Simulation summary

Ba2In2Sn [C2/m]; r2SCAN; unit cell volume: 757.4 Å³; number of formula units Z: 4
periclase (magnesium oxide); PBE; unit cell volume: 76.99 Å³; number of formula units Z: 4
silver selenide [C2/m]; HSE06; unit cell volume (72 atoms): 2004 Å³; volume per atom: 27.84 Å³
CsAlC2S5O [P1]; PBEsol+D3(BJ); unit cell volume (10 atoms): 206.3 Å³
antifluorite K2Se [Fm-3m]; PBEsol; unit cell volume: 440.4 Å³; number of formula units Z: 4
Cs2Ac2SeS3 [Pm]; PET-MAD-S 1.6 (machine-learned potential); unit cell volume: 282.1 Å³; number of atoms in the cell: 8
Ir5Ni [Cmmm]; r2SCAN; unit cell volume: 165.5 Å³; number of formula units Z: 2
CaCuIn2 [Cmcm]; vdW-DF-cx; unit cell volume: 350.8 Å³; number of atoms in the cell: 16; volume per atom: 21.93 Å³
Mg4In2O6(O2) [P1]; r2SCAN; unit cell volume: 451.9 Å³; number of atoms in the cell: 42
SrIn5O8 [F-43m]; N12; unit cell volume: 815.7 Å³; number of atoms in the cell: 56
Ga4NP3 [Pmm2]; HSE06; unit cell volume (Z = 1): 142.4 Å³; volume per atom: 17.80 Å³
Ag2AuIn5Bi [I-4m2]; r2SCAN; unit cell volume (18 atoms): 448.9 Å³
La2BiAlO6 [P-6m2]; PBE; unit cell volume (10 atoms): 160.7 Å³
AgSbHF5 [I4mm]; SevenNet-0 (machine-learned potential); unit cell volume: 312.1 Å³; number of atoms in the cell: 16
PdNb2Se6 [C2/m]; r²SCAN+rVV10; unit cell volume (18 atoms): 409.7 Å³
AgGaTeSe [I212121]; r2SCAN; unit cell volume (16 atoms): 443.0 Å³; volume per atom: 27.69 Å³
Tl2Cu6Te7 [Immm]; r2SCAN; unit cell volume (30 atoms): 768.9 Å³; volume per atom: 25.63 Å³
V2WSi3Ge3 [C2]; HSE06; unit cell volume: 244.3 Å³; number of atoms in the cell: 18
lithium tetracyanoborate [P-43m]; PET-OMat-S (machine-learned potential); unit cell volume: 170.0 Å³; number of formula units Z: 1; volume per atom: 17.00 Å³
SnSe3 [P1]; r²SCAN+rVV10; unit cell volume (56 atoms): 1550 Å³
LaScS3 [Pnma]; r2SCAN; unit cell volume: 457.0 Å³; number of formula units Z: 4
RbKS [Pnma]; HSE12s; unit cell volume (Z = 4): 391.4 Å³; volume per atom: 32.62 Å³
ScSbS3 [Pnma]; r²SCAN+rVV10; unit cell volume (20 atoms): 459.4 Å³
In2AlPAs2 [Imm2]; PET-OMat-S (machine-learned potential); unit cell volume (Z = 2): 315.4 Å³; volume per atom: 26.28 Å³
rubidium hexafluorophosphate [Fm-3m]; r2SCAN; unit cell volume: 689.9 Å³; number of atoms in the cell: 32
CaMnSiH [P4/nmm]; r2SCAN; unit cell volume: 125.7 Å³; number of formula units Z: 2; volume per atom: 15.71 Å³
Rb3LuF6 [C2/m]; r2SCAN; unit cell volume: 410.5 Å³; number of atoms in the cell: 20
TaTiN2 [P-6m2]; PBE; unit cell volume: 41.71 Å³; number of formula units Z: 1
vanadium dioxide(M1); r2SCAN; unit cell volume: 116.8 Å³; number of formula units Z: 4
RbCu3TiSe4 [P-43m]; r²SCAN+rVV10; unit cell volume (Z = 1): 228.9 Å³; volume per atom: 25.43 Å³
VTa3P4 [Pmm2]; PBE; unit cell volume: 122.9 Å³; number of formula units Z: 1
Cd2TiSe2S2 [Fmm2]; HSE06; unit cell volume (Z = 4): 780.0 Å³; volume per atom: 27.86 Å³